DFT results

monoclinic Ca2LaInTe4 [P2/m]
functional: r2SCAN+rVV10
phonon contribution to the entropy (T = 50 K): 65.6 J/(mol K)
phonon contribution to the entropy (T = 100 K): 161.6 J/(mol K)
phonon contribution to the entropy (T = 200 K): 285.6 J/(mol K)
phonon contribution to the entropy (T = 298 K): 362.4 J/(mol K)
phonon contribution to the entropy (T = 600 K): 500.8 J/(mol K)
phonon contribution to the entropy (T = 1000 K): 602.4 J/(mol K)

cubic KMgBO3 [P213]
functional: r2SCAN meta-GGA
phonon contribution to the entropy (T = 50 K): 7.2 J/(mol K)
phonon contribution to the entropy (T = 100 K): 29.4 J/(mol K)
phonon contribution to the entropy (T = 200 K): 75.0 J/(mol K)
phonon contribution to the entropy (T = 298 K): 112.2 J/(mol K)
phonon contribution to the entropy (T = 600 K): 194.4 J/(mol K)
phonon contribution to the entropy (T = 1000 K): 264.0 J/(mol K)

orthorhombic Ca3B2N4 [Pnnm]
functional: r2SCAN meta-GGA
phonon contribution to the entropy (T = 50 K): 9.0 J/(mol K)
phonon contribution to the entropy (T = 100 K): 41.4 J/(mol K)
phonon contribution to the entropy (T = 200 K): 113.4 J/(mol K)
phonon contribution to the entropy (T = 298 K): 172.8 J/(mol K)
phonon contribution to the entropy (T = 600 K): 298.8 J/(mol K)
phonon contribution to the entropy (T = 1000 K): 402.3 J/(mol K)

monoclinic CuNiO2 [C2/m]
functional: r2SCAN+U
phonon contribution to the entropy (T = 50 K): 3.2 J/(mol K)
phonon contribution to the entropy (T = 100 K): 16.4 J/(mol K)
phonon contribution to the entropy (T = 200 K): 49.6 J/(mol K)
phonon contribution to the entropy (T = 298 K): 78.4 J/(mol K)
phonon contribution to the entropy (T = 600 K): 140.4 J/(mol K)
phonon contribution to the entropy (T = 1000 K): 189.6 J/(mol K)